Calculated properties

r²SCAN+U ΔSCF, scaled to measurement run on Sc₃Gd₂Rb₅O₁₀ (space group Cmcm, #63) finished: estimated lowest 4f→5d absorption energy of Ce³⁺ = 2.13 eV